| formula | symmetry | method | result |
|---|---|---|---|
| L10 PtPd | - | MACE-MPA-0 (machine-learned potential) | conventional cell volume (2 atoms) 30.88 Å³ |
| C17H14AuClN2 | P-1 | r²SCAN+rVV10 | conventional cell volume 727.3 Å³; number of formula units Z 2 |